First-principles data

r²SCAN run on ruthenium rhodium iridium boride (RuRh5IrB3) (space group Cmc2_1) finished: theoretical density = 12.03 g/cc, energy relative to competing phases = 64 meV per atom, crystal binding energy relative to isolated atoms = 6.15 eV/atom, N(E_F) = 0.92 per eV per atom